Simulation summary

Q: What does r2SCAN+rVV10 give for Nd₂B₆O₁₀(OH)₄·H₂O [C2/c]?
A: The electrons per atom (filled shells, Nd 5d) is 1.1, the band centre from the valence band top (filled shells, Nd 5d) is -2.46 eV, the electrons per atom (filled shells, H 1s) is 0.4, the band centre from the valence band top (filled shells, H 1s) is -6.27 eV, the electrons per atom (filled shells, B 2p) is 1.1 and the band centre from the valence band top (filled shells, B 2p) is -5.04 eV.